DFT results

Crystal & Symmetry & Functional & Result \\
\hline
Zr$_6$MoW$_3$ & No. 38 & PET-MAD-S 1.6 (machine-learned potential) & unit cell volume (20 atoms) 397.9 Å³ \\
Sr$_2$MnO$_3$ & No. 71 & r2SCAN+rVV10 & unit cell volume (12 atoms) 174.4 Å³ \\
copper aluminate & No. 227 & optB86b-vdW & unit cell volume (Z = 8) 535.4 Å³; volume per atom 9.560 Å³ \\
Ag$_3$Cu$_4$Al$_5$ & No. 35 & SevenNet-0 (machine-learned potential) & unit cell volume 368.4 Å³; number of formula units Z 2; volume per atom 15.35 Å³ \\
SnGeSi$_2$Te$_8$ & No. 143 & MACE-MPA-0 (machine-learned potential) & unit cell volume (12 atoms) 606.0 Å³ \\
Sc$_2$PSe & No. 123 & DFT (LDA) & unit cell volume 72.93 Å³; number of formula units Z 1 \\
YPtAs & No. 187 & rSCAN & unit cell volume 60.83 Å³; number of formula units Z 1; volume per atom 20.28 Å³ \\
MnCo$_2$ & No. 227 & DFT-r2SCAN & unit cell volume (24 atoms) 293.5 Å³ \\
BaCaSi$_4$ & No. 20 & DFT-PBEsol & unit cell volume 552.1 Å³; number of formula units Z 4; volume per atom 23.01 Å³ \\
H$_2$ScBr$_5$ & No. 1 & PET-OMat-S+D3(BJ) (machine-learned potential) & unit cell volume 203.2 Å³; number of atoms in the cell 8 \\
Co$_2$NiSi$_6$ & No. 164 & PET-OMat-S (machine-learned potential) & unit cell volume 116.0 Å³; number of formula units Z 1 \\
barium zincate & No. 152 & DFT-PBEsol & unit cell volume 199.0 Å³; number of atoms in the cell 12 \\